When Mn7VB8 (P-1) (middle pair) is calculated with r²SCAN+rVV10, the density of states within about 0.4 eV of the Fermi energy is 0.413 states/eV per atom, the spin polarisation of the electronic states near the Fermi level is 17.78 %, the net spin magnetization integrated over the cell is 29.76 μB and the maximum site-projected spin moment is 2.325 μB.